formula	symmetry	theory	result
α-quartz GeO2	P3221	DFT (PBE)	volume of the conventional unit cell (9 atoms) 128.8 Å³; volume per atom 14.31 Å³
AlB2-type TbB2	-	BLYP	cell volume V 38.04 Å³; number of atoms in the cell 3; volume per atom 12.68 Å³